Simulation summary

| Compound | Space group | System | Method | Remark | Result | observed |
|---|---|---|---|---|---|---|
| YLaRb2O4 | P2/m | - | GGA-PBEsol | - | mean electronic relative permittivity 3.820; long-wavelength refractive index (mean over directions) 1.954 | - |
| Sr3Lu4O9 | R3 | - | HSE | - | theoretical band gap 4.96 eV | - |
| Hf3C2N | Immm | - | r²SCAN, from the Fermi surface | - | mean plasma frequency 5.78 eV | - |
| RhCoBaP2 | I-4m2 | - | AM05 | doubtful: it includes the strain energy of another functional's geometry | formation energy -0.92 eV/atom | - |
| Al2AsPSe6Te2 | P1 | at the lattice parameters of Ga2AsPSe6Te2 | GGA-PBEsol | - | lowest optical phonon at the zone centre (negative if imaginary) 32.01 cm⁻¹ | - |
| Sc2S3 | P-1 | Zr_Sc defect, Wyckoff 2i, at 0.33 0.84 0.48 in direct coordinates | r²SCAN with HSE06 band edges | further charges may be stable | unpaired electrons (charge +1) 0.00; unpaired electrons (charge 0) 1 | - |
| PuCaTe2 | P-3m1 | - | r²SCAN+rVV10 | - | mean Bader charge (Ca) 1.47 e; mean Bader charge (Pu) 1.34 e; mean Bader charge (Te) -1.40 e | - |
| rock-salt KCl | Fm-3m | - | HSE | - | theoretical band gap 6.47 eV | band gap = 8.5 eV (NaCl type) |
| Rh3NiY2Ge4 | P-4m2 | - | r²SCAN | - | states at the Fermi level per eV per atom of its element (Y 4d) 0.72; states at the Fermi level per eV per atom of its element (Ni 3d) 0.56; states at the Fermi level per eV per atom of its element (Rh 4d) 0.50; states at the Fermi level per eV per atom of its element (Ge 4s) 0.037; states at the Fermi level per eV per atom of its element (Ge 4p) 0.37 | - |
| Fe3Co4Ge2 | P-3m1 | In substituting for Ge, 1 in 8 | r²SCAN | - | density of states within about 0.4 eV of the Fermi level 0.383 states/eV per atom; spin polarisation near the Fermi level -21.79 %; net spin moment of the cell 58.98 μB; largest spin moment on one atom 3.108 μB | - |
| rhombohedral AlLaO3 | - | N_O–Si_Al center | r²SCAN | N_O–Si_Al(+5) may not be converged | transition level above valence band (+5/+4) -0.51 eV | - |
| LiPtZr3Hf3 | R3 | - | r²SCAN+rVV10 | - | formation energy -0.09 eV/atom | - |
| InZr2N MAX phase | - | V_In⁰ defect, μ_In at the In-rich limit | r²SCAN | - | formation energy 2.65 eV | - |
| AlNi4Sr2Ge3 | P-4m2 | - | r²SCAN | metallic, and in good metals electrons carry most of the heat | bulk over shear modulus 2.23; longitudinal sound speed 4.85 km/s; transverse sound speed 2.57 km/s; mean sound speed 2.87 km/s; Debye temperature 331 K; minimum lattice thermal conductivity 0.83 W/(m K) | - |
| MgRb2ClBr3 | Immm | - | PET-OMAD-S (machine-learned potential) | - | shear modulus (Hill average) 8.89 GPa; Young's modulus (Hill average) 23.14 GPa; Poisson's ratio (Hill average) 0.302; longitudinal speed of sound in a polycrystal 2.985 km/s; transverse speed of sound in a polycrystal 1.590 km/s; elastic Debye temperature 167.1 K | - |
| SnGaIrSr | R3m | - | r²SCAN | - | electrons per atom (filled shells, Ir 5d) 8.3; band centre from the Fermi level (filled shells, Ir 5d) -2.45 eV; electrons per atom (filled shells, Ga 4s) 1.3; band centre from the Fermi level (filled shells, Ga 4s) -6.57 eV; electrons per atom (filled shells, Ga 4p) 2.3; band centre from the Fermi level (filled shells, Ga 4p) -3.07 eV | - |
| Al3Ta5B(21-30) surface | P6_3/mcm | - | r²SCAN | - | work function 4.67 eV | - |
| pyrite-type PbO2 | - | +1% biaxial strain parallel to (001) | r²SCAN | - | theoretical band gap 0.00 eV | unstrained PbO2 (β, P42/mnm): optical gap = 1.7 eV |
| Fe2YBC | Cmcm | - | r²SCAN with spin–orbit coupling | - | magnetic anisotropy constant 1.32 MJ/m³; magnetic anisotropy energy 0.25 meV per magnetic atom | - |
| Ta2W3Al2 | R-3m | - | GGA-PBEsol | - | bulk modulus 215 GPa | - |
| C7H8N2O4S | P-1 | - | r²SCAN+rVV10 | - | nearest neighbours (H–N) 1.02 Å; nearest neighbours (C–H) 1.08 Å; nearest neighbours (O–N) 1.23 Å; nearest neighbours (C–C) 1.39 Å; nearest neighbours (O–S) 1.44 Å | - |
| Zn3Pt2Mg2 | C2/m | - | r²SCAN | - | elastic constant (C11) 176 GPa; elastic constant (C12) 96.5 GPa; elastic constant (C13) 70.0 GPa; elastic constant (C22) 166 GPa; elastic constant (C23) 115 GPa; elastic constant (C33) 176 GPa | - |
| ZrNiPr2O6 | P2_1/c | - | r²SCAN+U | - | elastic constant (C46) 6.3 GPa | - |
| WLaN3 | R3c | holes in the valence band | HSE06 with spin–orbit coupling | - | Seebeck coefficient at 300 K (doping 1e+18 per cm³) 635 μV/K; Seebeck coefficient at 300 K (doping 1e+19 per cm³) 437 μV/K; Seebeck coefficient at 300 K (doping 1e+20 per cm³) 244 μV/K; Seebeck coefficient at 300 K (doping 1e+21 per cm³) 86 μV/K | - |